Task: estimate the r2SCAN+rVV10 with HSE06 band edges result for Bi vacancy in AgBiP2S6 in P-1 (in the growth that favours it most) (remark: further charges may be stable).
Answer: defect formation energy of the +1 charge state for E_F at the valence band edge 1.72 eV, defect formation energy of the -1 charge state for E_F at the valence band edge 2.64 eV, defect formation energy of the -2 charge state for E_F at the valence band edge 3.18 eV and defect formation energy of the -3 charge state for E_F at the valence band edge 3.96 eV

Q: What does r2SCAN with HSE06 band edges give for La on Hg's site in Cu2HgSnS4 in I-42m (in the growth that favours it most)?
A: The defect formation energy of the +1 charge state for E_F at the valence band edge is 1.05 eV and the defect formation energy of the 0 charge state for E_F at the valence band edge is 1.74 eV.

Task: estimate the r2SCAN+rVV10 with HSE06 band edges result for Si_Ga in tetragonal Ga2CaSe4 in I422 (in the growth that favours it most) (remark: further charges may be stable).
Answer: defect formation energy of the +1 charge state for E_F at the valence band edge -1.14 eV and defect formation energy of the -1 charge state for E_F at the valence band edge 3.61 eV

Q: What does r2SCAN with HSE06 band edges give for F_S in monoclinic Zn3TeS2 in Cc (site 4a at 0.4 0.26 0.64, in the growth that favours it most) (remark: further charges may be stable)?
A: The defect formation energy of the +1 charge state for E_F at the valence band edge is -0.19 eV and the defect formation energy of the -1 charge state for E_F at the valence band edge is 3.34 eV.

Task: estimate the r2SCAN with HSE06 band edges result for Mn on Zn's site in stannite CuZn2InS4 in I-42m (in the growth that favours it most).
Answer: defect formation energy of the -1 charge state for E_F at the valence band edge 2.92 eV

Task: estimate the r2SCAN with HSE06 band edges result for La_Sr in scheelite-type MoSrO4 in I41/a (in the growth that favours it most) (remark: further charges may be stable).
Answer: defect formation energy of the +1 charge state for E_F at the valence band edge -4.01 eV and defect formation energy of the 0 charge state for E_F at the valence band edge 0.00 eV

Q: What does r2SCAN with HSE06 band edges give for As_O in c-In2O3 (in the growth that favours it most) (remark: further charges may be stable)?
A: The defect formation energy of the -1 charge state for E_F at the valence band edge is 6.98 eV.

Q: What does r2SCAN with HSE06 band edges give for interstitial H in SrTiN2 in P4/nmm (in the growth that favours it most)?
A: The defect formation energy of the +1 charge state for E_F at the valence band edge is -0.60 eV, the defect formation energy of the 0 charge state for E_F at the valence band edge is 1.35 eV and the defect formation energy of the -1 charge state for E_F at the valence band edge is 3.56 eV.

Task: estimate the r2SCAN+rVV10 with HSE06 band edges result for O_As in monoclinic SiAs in C2/m (site 4i at 0.33 0 0.33, in the growth that favours it most).
Answer: defect formation energy of the +1 charge state for E_F at the valence band edge 2.46 eV and defect formation energy of the -1 charge state for E_F at the valence band edge 3.07 eV

Q: What does r2SCAN with HSE06 band edges give for O_i in hexagonal Al2CuAgO4 in P-6m2 (in the growth that favours it most)?
A: The defect formation energy of the 0 charge state for E_F at the valence band edge is 3.95 eV and the defect formation energy of the -2 charge state for E_F at the valence band edge is 6.84 eV.

Task: estimate the r2SCAN+rVV10 with HSE06 band edges result for F_O in orthorhombic CrO3 in Ama2 (site 4b at 0.25 0.28 0.13, in equilibrium with the phases into which the crystal would decompose).
Answer: defect formation energy of the +1 charge state for E_F at the valence band edge -1.08 eV and defect formation energy of the 0 charge state for E_F at the valence band edge 0.61 eV

Q: What does r2SCAN with HSE06 band edges give for F_O in monoclinic LaCO in C2/m (in the growth that favours it most) (remark: further charges may be stable)?
A: The defect formation energy of the +1 charge state for E_F at the valence band edge is -3.31 eV.

Q: What does r2SCAN with HSE06 band edges give for La_Sr in monoclinic SrSeO3 in P21/m (in the growth that favours it most)?
A: The defect formation energy of the +1 charge state for E_F at the valence band edge is -2.31 eV, the defect formation energy of the 0 charge state for E_F at the valence band edge is 1.70 eV and the defect formation energy of the -1 charge state for E_F at the valence band edge is 4.85 eV.

Task: estimate the r2SCAN with HSE06 band edges result for P_F in tetragonal ZnSrPF in P4/nmm (in the growth that favours it most).
Answer: defect formation energy of the +2 charge state for E_F at the valence band edge 2.16 eV, defect formation energy of the +1 charge state for E_F at the valence band edge 3.10 eV, defect formation energy of the 0 charge state for E_F at the valence band edge 3.17 eV and defect formation energy of the -1 charge state for E_F at the valence band edge 5.71 eV

Q: What does r2SCAN+rVV10 with HSE06 band edges give for V_Se in monoclinic InCdAgSe3 in Cm (site 2a at 0.5 0 0.25, in the growth that favours it most)?
A: The defect formation energy of the +2 charge state for E_F at the valence band edge is 1.55 eV, the defect formation energy of the 0 charge state for E_F at the valence band edge is 1.46 eV, the defect formation energy of the -1 charge state for E_F at the valence band edge is 2.53 eV and the defect formation energy of the -2 charge state for E_F at the valence band edge is 3.88 eV.

Task: estimate the r2SCAN with HSE06 band edges result for Ti_Zr in triclinic TiZr3Pb4O12 in P1 (site 1a at 0.14 0.69 0.37, in the growth that favours it most).
Answer: defect formation energy of the 0 charge state for E_F at the valence band edge 0.02 eV, defect formation energy of the -1 charge state for E_F at the valence band edge 3.50 eV and defect formation energy of the -2 charge state for E_F at the valence band edge 7.10 eV

Q: What does r2SCAN with HSE06 band edges give for Ca_La in monoclinic La2O6S in C2/c (in the growth that favours it most) (remark: further charges may be stable)?
A: The defect formation energy of the -1 charge state for E_F at the valence band edge is 2.92 eV.

Q: What does r2SCAN with HSE06 band edges give for H_i in rhombohedral BaMgC2O6 in R-3 (in the growth that favours it most)?
A: The defect formation energy of the +1 charge state for E_F at the valence band edge is -1.22 eV and the defect formation energy of the -1 charge state for E_F at the valence band edge is 4.94 eV.

Task: estimate the r2SCAN+rVV10 with HSE06 band edges result for V_Ge in monoclinic InZnGeAs3 in Cm (in the growth that favours it most).
Answer: defect formation energy of the +2 charge state for E_F at the valence band edge 2.17 eV, defect formation energy of the +1 charge state for E_F at the valence band edge 2.29 eV, defect formation energy of the 0 charge state for E_F at the valence band edge 1.84 eV, defect formation energy of the -1 charge state for E_F at the valence band edge 2.48 eV and defect formation energy of the -2 charge state for E_F at the valence band edge 3.33 eV

Q: What does r2SCAN with HSE06 band edges give for Al_Si in orthorhombic FeSi2 in Cmce (site 16g at 0.13 0.04 0.73, in the growth that favours it most)?
A: The defect formation energy of the 0 charge state for E_F at the valence band edge is 0.68 eV and the defect formation energy of the -1 charge state for E_F at the valence band edge is 0.93 eV.

Task: estimate the r2SCAN with HSE06 band edges result for F on O's site in MgGa4O7 in C2/c (site 8f at 0.1 0.24 0.61, in the growth that favours it most).
Answer: defect formation energy of the +1 charge state for E_F at the valence band edge -2.48 eV and defect formation energy of the -1 charge state for E_F at the valence band edge 5.68 eV

Task: estimate the r2SCAN with HSE06 band edges result for N_O in kotoite (Mg3B2O6) (site 4g at 0.25 0.68 0, in the growth that favours it most).
Answer: defect formation energy of the 0 charge state for E_F at the valence band edge 2.71 eV and defect formation energy of the -1 charge state for E_F at the valence band edge 5.65 eV

Q: What does r2SCAN+rVV10 with HSE06 band edges give for Te vacancy in Ag2ZnSnTe4 in I-4 (in the growth that favours it most) (remark: further charges may be stable)?
A: The defect formation energy of the 0 charge state for E_F at the valence band edge is 1.65 eV.

Q: What does r2SCAN with HSE06 band edges give for Al on Zr's site in Hf3ZrO8 in P-1 (in the growth that favours it most)?
A: The defect formation energy of the +1 charge state for E_F at the valence band edge is 2.04 eV, the defect formation energy of the 0 charge state for E_F at the valence band edge is 2.62 eV and the defect formation energy of the -1 charge state for E_F at the valence band edge is 3.81 eV.

Task: estimate the r2SCAN with HSE06 band edges result for H_i in triclinic Nb3Sc11O24 in P1 (in the growth that favours it most).
Answer: defect formation energy of the +1 charge state for E_F at the valence band edge -1.94 eV and defect formation energy of the -1 charge state for E_F at the valence band edge 5.03 eV

Q: What does r2SCAN+rVV10 with HSE06 band edges give for V_Ca in orthorhombic Ca2SrTe3 in Immm (in the growth that favours it most)?
A: The defect formation energy of the +2 charge state for E_F at the valence band edge is 1.72 eV, the defect formation energy of the -1 charge state for E_F at the valence band edge is 2.55 eV and the defect formation energy of the -2 charge state for E_F at the valence band edge is 3.10 eV.

Task: estimate the r2SCAN with HSE06 band edges result for Ru_i in anatase TiO2 (in the growth that favours it most) (remark: further charges may be stable).
Answer: defect formation energy of the +3 charge state for E_F at the valence band edge -5.70 eV, defect formation energy of the +1 charge state for E_F at the valence band edge 0.22 eV and defect formation energy of the 0 charge state for E_F at the valence band edge 3.33 eV

Task: estimate the r2SCAN+rVV10 with HSE06 band edges result for Nd_Na in monoclinic Sc2NdNa3Te6 in C2/m (site 2a at 0 0 0, in the growth that favours it most) (remark: further charges may be stable).
Answer: defect formation energy of the +2 charge state for E_F at the valence band edge -2.06 eV, defect formation energy of the +1 charge state for E_F at the valence band edge -0.66 eV and defect formation energy of the 0 charge state for E_F at the valence band edge 0.83 eV

Task: estimate the r2SCAN+rVV10 with HSE06 band edges result for Bi_i in trigonal BiI3 in P-31m (in equilibrium with the phases into which the crystal would decompose) (remark: further charges may be stable).
Answer: defect formation energy of the +3 charge state for E_F at the valence band edge -3.55 eV, defect formation energy of the +2 charge state for E_F at the valence band edge -1.56 eV, defect formation energy of the +1 charge state for E_F at the valence band edge -0.14 eV, defect formation energy of the 0 charge state for E_F at the valence band edge 1.82 eV and defect formation energy of the -1 charge state for E_F at the valence band edge 3.37 eV

Task: estimate the r2SCAN with HSE06 band edges result for interstitial H in Bi6Ti3TeO18 in P1 (in the growth that favours it most) (remark: further charges may be stable).
Answer: defect formation energy of the +1 charge state for E_F at the valence band edge -1.54 eV and defect formation energy of the -1 charge state for E_F at the valence band edge 4.06 eV

Q: What does r2SCAN with HSE06 band edges give for Ge_Si in monoclinic Ir3Si5 in P21/c (site 4e at 0.45 0.22 0.31, in the growth that favours it most)?
A: The defect formation energy of the 0 charge state for E_F at the valence band edge is 0.02 eV and the defect formation energy of the -2 charge state for E_F at the valence band edge is 3.18 eV.

Q: What does r2SCAN with HSE06 band edges give for Be_B in triclinic Pb6B10O21 in P-1 (site 2i at 0.44 0.57 0.8, in the growth that favours it most) (remark: further charges may be stable)?
A: The defect formation energy of the +1 charge state for E_F at the valence band edge is 2.06 eV, the defect formation energy of the 0 charge state for E_F at the valence band edge is 1.28 eV and the defect formation energy of the -1 charge state for E_F at the valence band edge is 2.22 eV.